Computed values

Task: estimate the r2SCAN+rVV10 result for Sr5Cd2Sb5F (Cmcm).
Answer: F 2p orbital occupancy per atom 5.8 and centre of gravity of the occupied F 2p states with respect to the Fermi energy -6.37 eV

Task: estimate the DFT-r2SCAN result for La3Ir7Ge2 (R-3m).
Answer: Ge 4s orbital occupancy per atom 1.3, centre of gravity of the occupied Ge 4s states with respect to the Fermi energy -9.94 eV, Ge 4p orbital occupancy per atom 2.7 and centre of gravity of the occupied Ge 4p states with respect to the Fermi energy -4.75 eV